Simulation summary

With r2SCAN+rVV10, we obtain for K6MnSe4 (space group P6_3mc) a bulk modulus K of 22 GPa.
With vdW-DF3-opt1, we obtain for C12H14Cl2N2O8 (space group P-1) (pressure: 4.5 GPa) a theoretical lowest direct band-gap energy E_dir of 3.262 eV.
Calculations on Na3Sc3ZrSe8 (space group R-3m) with r2SCAN shifted to the HSE06 gap yield an ordinary index no at 589 nm (E ⊥ c) of 3.16 and a refractive index along the c axis at 589 nm of 2.59.
Calculations on the (100) facet of VBiO3 (space group Pnma) (8.4-Å-thick slab) with LDA+U yield a largest on-site spin moment of 1.871 μB.
With r²SCAN, we obtain for Hf3Ni2Pd2As4 (space group Pm) a N(EF) including spin-orbit coupling of 0.10 per eV per atom.
With r²SCAN, we obtain for Ti2V3Ru (space group P6_3/mmc) a volume of 14.8 Å3/atom.
With GGA-PBEsol, we obtain for WC-type RuC a volume of 9.6 Å3/atom.
With r2SCAN+U, we obtain for the (101) facet of Ca3Mn2O6 (space group I4/mmm) (MnO termination above O) a surface energy γ of 0.81 J m-2.
With r2SCAN+rVV10, we obtain for K3P(0001) [P6_3/mmc] on top of OsAs2(001) [Pnnm] a work of separation per unit area of 0.84 J m-2, a minimum distance across the interface d_min of 3.20 Å and an interfacial dipole of -2.94 eV.
Calculations on LaMg4Pd2 (space group P4_2/mnm) with r²SCAN yield a G of 24.8 GPa, an E-modulus of 65.6 GPa, a Poisson ratio (ν) of 0.32, a density of 4.99 g/cc, an inverse volume compressibility of 62.4 GPa and a universal anisotropy of 0.33.
Calculations on KPdPaS3 (space group Cmcm) with HSE yield a theoretical direct band gap of 1.71 eV, a theoretical E_gap with SO coupling of 1.40 eV and a theoretical lowest direct energy gap with spin–orbit effects of 1.54 eV.
With r2SCAN shifted to the HSE06 gap, we obtain for KZn4SbO7 (space group P6_3mc) an energy at which direct absorption first reaches 1 per micrometre of 2.91 eV, a theoretical E_onset − Eg of 0.03 eV, an energy at which direct absorption first reaches 10 per micrometre of 3.91 eV, an optical absorption coefficient for vertical transitions at a wavelength of 589 nm of 0.00 per μm and an ideal solar cell efficiency η (thickness L = 0.5 μm, direct absorption) of 5.5 %.
With PBEsol+DMFT, we obtain for PdAgCuS4 (space group Imma) a largest paramagnetic-state d-shell local moment at long times of 0.044 μB, a largest equal-time local magnetic moment of any d shell of 0.993 μB and a quasiparticle mass enhancement of 1.021.
Calculations on MoMnP (space group Pnma) with PBEsol+DMFT at 600 K with a fixed double counting, paramagnetic yield a DMFT-calculated electronic gap of the paramagnet of 0.0 eV, a m*/m_DFT from DMFT of 2.00, a Sommerfeld constant per formula unit calculated within DMFT of 20.2 mJ/(mol K²), a largest unscreened (instantaneous) local moment along one axis within DMFT of 2.22 μB and a largest dynamically screened local magnetic moment along a single axis in the paramagnetic phase (DMFT) of 1.12 μB.
With r²SCAN, we obtain for Ba3ZnSi2 (space group P21/c) a stiffness coefficient c11 of 31.6 GPa, a stiffness coefficient c12 of 25.2 GPa, a stiffness coefficient c13 of 17.1 GPa, a stiffness coefficient c22 of 38.2 GPa, a stiffness coefficient c23 of 18.5 GPa and a stiffness coefficient c33 of 45.4 GPa.
Calculations on Ti3Fe8In (space group R3m) with r²SCAN yield a formation enthalpy of -0.16 eV atom⁻¹.
With r²SCAN, we obtain for KTl2ZnF5 (space group Immm) an effective mass of electrons of 0.78 mₑ.
With r2SCAN + spin-orbit coupling, we obtain for TaP (space group I4_1md) (remark: The undoped crystal's own electrons and holes change the coefficient by 10 μV/K or more up to 10²⁰ per cm³ at 300 K, up to 10²⁰ at 600 K and up to 10²¹ at 900 K, and the second set's often at heavier doping and lower temperature too. Those values, of which some even have their sign reversed, hang on the overlap, and on giving electrons and holes the same relaxation time. r2SCAN can close a real gap. HSE06 gives these bands no gap) a thermoelectric power of the undoped crystal parallel to the a axis at 300 K of -13 μV K⁻¹, a thermoelectric power of the undoped crystal parallel to the a axis at 600 K of -16 μV K⁻¹, a thermoelectric power of the undoped crystal parallel to the a axis at 900 K of -17 μV K⁻¹, an undoped thermopower at 300 K with ∇T along c of -9 μV K⁻¹, an undoped thermopower at 600 K with ∇T along c of -39 μV K⁻¹ and an undoped thermopower at 900 K with ∇T along c of -47 μV K⁻¹.
Calculations on Pt9Ag3B5 (space group P-62m) with r²SCAN yield a bulk resistivity times mean free path along the axis where the product is largest of 52.1 ×10⁻¹⁶ Ω m².
Calculations on InTaO3 (space group C2/m) with r²SCAN yield a formation enthalpy of -2.42 eV atom⁻¹.
With HSE06+D3, we obtain for Tl4ThSe4 (space group C2/m) a total magnetic moment per atom of 0.00 μ_B/atom.
With HSE, we obtain for α-KMo2O2(PO4)(P2O7) a high-frequency dielectric constant of 2.76, an optical refractive index of 1.66, a linear birefringence of 0.056, a below-bandgap Fresnel reflectance of 0.062 and an electronic polarizability of 24.0 Å³ per formula unit.
With HSE, we obtain for Nb incorporated on the Zr sublattice in Hf3ZrS8 (space group R-3m) an E(+1/0) - E_VBM of 1.03 eV, an E_CBM - E(+1/0) of 0.67 eV, an E(0/−1) - E_VBM of 1.58 eV and an E_CBM - E(0/−1) of 0.12 eV.
With r2SCAN+rVV10, we obtain for Sr3AlP3 (space group Cmce) (for T = 300 K) an a-axis lattice thermal conductivity of 2.4 W/m-K, a LTC along the b-axis of 2.4 W/m-K and a c-axis lattice thermal conductivity of 2.9 W/m-K.
With r2SCAN + spin-orbit coupling, we obtain for n-type conduction in BeCN2 (space group I-42d) a thermoelectric power at 600 K and a carrier density of 1e+18 cm⁻³ of -648 μV K⁻¹, a thermoelectric power at 600 K and a carrier density of 1e+19 cm⁻³ of -450 μV K⁻¹, a thermoelectric power at 600 K and a carrier density of 1e+20 cm⁻³ of -259 μV K⁻¹ and a thermoelectric power at 600 K and a carrier density of 1e+21 cm⁻³ of -110 μV K⁻¹.
With r2SCAN, against HSE06's band edges, we obtain for Ti on Ta's site in Li5TaO5 (space group C2/m) a donor energy level below the bottom of the conduction band of 4.44 eV, a photon energy ħω_max at the maximum of the defect emission band of 2.87 eV and a classical capture barrier of 1.48 eV.
With r2SCAN+U, we obtain for CsPuVI6 (space group P312) an E_VBM − E_VBM(opposite spin) of 0.82 eV and a width of the fully spin-polarized energy window above the CBM of 1.75 eV.
Calculations on MnRh5Al2 (space group P4/mmm) (elements: metals) with r²SCAN yield a lowest antisite pair formation energy of -0.42 eV.
With HSE, we obtain for LaRu12B6 (space group R-3m) an electronic density of states near the Fermi level (within about 0.4 eV) of 0.508 states/eV per atom.
With HSE06 + spin-orbit coupling, we obtain for ZnSe/Zn0.5Cd0.5S0.8125Se0.1875 on ZnSe(001) a ΔEc (Zn0.5Cd0.5S0.8125Se0.1875 relative to ZnSe) of -0.416 eV, a ΔEv (ZnSe relative to Zn0.5Cd0.5S0.8125Se0.1875) of 0.469 eV, a theoretical bandgap of ZnSe of 2.323 eV and a theoretical bandgap of Zn0.5Cd0.5S0.8125Se0.1875 of 2.376 eV.
With r2SCAN+rVV10, we obtain for LiDy2TaO6 (space group P2_1/c) a volume of 11.6 Å3/atom.
With r2SCAN+rVV10, we obtain for AsP (space group R-3m) (for T = 300 K) a frequency ω at which the normalized cumulative κL reaches 50% of 91 cm⁻¹ and a frequency ω at which the normalized cumulative κL reaches 90% of 140 cm⁻¹.